With r2SCAN0, we obtain for Y8Sc7GaO24 (space group P-1) a cell volume V (Z = 1) of 477.2 Å³.
Calculations on InGa2AlAs4 (space group P-4m2) with LDA yield a cell volume V of 188.0 Å³, a number of atoms in the cell of 8 and a volume per atom of 23.51 Å³.
Calculations on NaMnF4 (space group P21/c) with r2SCAN+rVV10 yield a cell volume V (Z = 2) of 143.5 Å³.
With PET-OMAD-S+D3(BJ) (machine-learned potential), we obtain for C3IN (space group P21/m) a cell volume V (10 atoms) of 187.3 Å³ and a volume per atom of 18.73 Å³.